1. monoclinic La2O2(CO3) (space group C2/c): DFT (r2SCAN) (remark: without LO-TO splitting) ω_max(Γ) 1568 cm^-1